| compound | symmetry | theory | lowest cell-doubling phonon frequency (r2SCAN, negative if imaginary) [cm⁻¹] | r2SCAN frequency of the highest-lying Γ phonon before the LO-TO correction [cm⁻¹] | r2SCAN wavenumber of the lowest Γ-point optical phonon (negative when imaginary) [cm⁻¹] | r²SCAN mean phonon frequency [cm⁻¹] | zero-point energy (r2SCAN) [meV atom⁻¹] | upper-to-lower edge frequency ratio of the lowest phonon band gap from dispersion-corrected r2SCAN (1 if no gap) |
|---|---|---|---|---|---|---|---|---|
| ZnInAsSe | R3m | r2SCAN+rVV10, harmonic | 35 | 237 | 46 | 148 | 27.4 | 1 |